* Rb$_{2}$AuGaBr$_{6}$ (#225): PBEsol conventional cell volume 1202 Å³, number of formula units Z 4
* NdBrF$_{2}$ (#166): r2SCAN+rVV10 cell volume (hexagonal axes, 24 atoms) 456.0 Å³
* Cu2CdGeSe2S2 (C2): r²SCAN conventional cell volume (Z = 2) 341.9 Å³
* LaZn3Bi2Sb (R3m): r2SCAN+D4 volume of the unit cell (hexagonal axes, 21 atoms) 594.5 Å³
* Ca$_{2}$V$_{3}$O$_{5}$ (#77): PBEsol cell volume V 214.6 Å³, number of formula units Z 2
* tetragonal scheelite BiVO$_{4}$ (#88): HSE06 unit cell volume (Z = 4) 303.6 Å³
* Eu$_{2}$Au$_{4}$AgSn$_{3}$ (#115): PBEsol volume of the conventional unit cell 232.9 Å³, number of formula units Z 1
* BaCd$_{2}$ (#191): r²SCAN (remark: doubtful: it relaxed to a cell whose proportions differ from the given one's by over 8%) cell volume (3 atoms) 100.9 Å³
* TiPb$_{2}$NbO$_{6}$ (#25): MACE-MPA-0 (machine-learned potential) conventional cell volume 136.8 Å³, number of formula units Z 1
* Ca2ZrS4 (Pbam): r2SCAN+rVV10 conventional cell volume 316.0 Å³, number of atoms in the cell 14
* TaNbN (#129): PBE unit cell volume 79.49 Å³, number of formula units Z 2, volume per atom 13.25 Å³
* W3TeSe5 (C2/m): r2SCAN+rVV10 volume of the conventional unit cell (36 atoms) 777.2 Å³, volume per atom 21.59 Å³
* SiS2-type BeBr$_{2}$: PBE+D3(BJ) cell volume (12 atoms) 317.3 Å³
* Li$_{2}$CdZnAs$_{2}$ (#160): r²SCAN conventional cell volume (hexagonal axes) 340.5 Å³, number of formula units Z 3
* CoRhSe3 (Pna21): r²SCAN cell volume 344.2 Å³, number of atoms in the cell 20
* Co2AgP2O8 (P21/c): PBE+U unit cell volume 321.9 Å³, number of atoms in the cell 26
* Ta$_{2}$CuPdAl$_{2}$ (#12): PBEsol cell volume (Z = 2) 176.7 Å³
* CaAl4O7 (C2/c): optB86b-vdW cell volume (48 atoms) 602.4 Å³
* C$_{6}$H$_{6}$B$_{2}$F$_{2}$O$_{4}$ (#2): HSE06+D3 cell volume 187.7 Å³, number of formula units Z 1, volume per atom 9.383 Å³
* Ca$_{4}$RuMnO$_{8}$ (#123): PBE+U cell volume V (14 atoms) 174.4 Å³
* cubic MoC: PBE unit cell volume (Z = 4) 83.41 Å³, volume per atom 10.43 Å³
* InO(NO$_{3}$) (#54): rev-vdW-DF2 volume of the conventional unit cell 314.4 Å³, number of atoms in the cell 24
* C$_{4}$H$_{12}$AlLi (#14): r2SCAN+rVV10 cell volume (Z = 4) 653.0 Å³
* stage-1 CsC$_{8}$: r²SCAN cell volume V (Z = 3) 381.5 Å³, volume per atom 14.13 Å³